| crystal | space group | method | result |
|---|---|---|---|
| HfZrO4 | P-4m2 | LDA | unit cell volume (6 atoms) 63.96 Å³ |
| ZnSiO3 | Ibam | rigid-ion Morse (force field) | unit cell volume (40 atoms) 562.3 Å³ |